Computed values

LiCaFeN2 (P3m1) / r2SCAN meta-GGA / cell volume V 57.00 Å³ / number of atoms in the cell 5 / volume per atom 11.40 Å³
Pb7Si (P-4m2) / LAK / unit cell volume (Z = 1) 339.4 Å³
Nb7Mo2C8 (C2/m) / r2SCAN meta-GGA / cell volume V (Z = 2) 396.8 Å³
orthorhombic NiGe (Pnma) / DFT (PBE) / unit cell volume 109.5 Å³ / number of atoms in the cell 8 / volume per atom 13.69 Å³
Mg3Ga10Ge3P16 (P-43n) / r2SCAN meta-GGA / unit cell volume 1338 Å³ / number of atoms in the cell 64
Br4ICl3 (Imm2) / HSE06+D3(BJ) (remark: doubtful: it relaxed to a cell whose proportions differ from the given one's by over 8%) / unit cell volume 488.5 Å³ / number of formula units Z 2 / volume per atom 30.53 Å³
γ-titanium monoaluminide / DFT-LDA / volume of the unit cell (Z = 1) 30.71 Å³
Ni3Ir13 (Amm2) / r2SCAN meta-GGA / cell volume V 438.4 Å³ / number of formula units Z 2